Computed values

[r²SCAN+rVV10] TlSO2Cl (P21): number of 3p electrons per chlorine atom in filled states = 5.4, centroid of the occupied Cl 3p PDOS (E_VBM = 0) = -1.54 eV, number of 2p electrons per oxygen atom in filled states = 4.7, centroid of the occupied O 2p PDOS (E_VBM = 0) = -3.80 eV
[r²SCAN] LaSb2O6 (P-31m): unscreened Drude plasma energy = 1.92 eV, minimum Drude plasma frequency over polarization directions = 0.16 eV, energy of the lowest-lying plasmon = 1.04 eV, threshold photon energy ħω_ib for interband absorption = 1.77 eV, width of the transparent window on the high-energy side of the plasmon = 0.72 eV, solar absorptance at zero transmittance = 83 %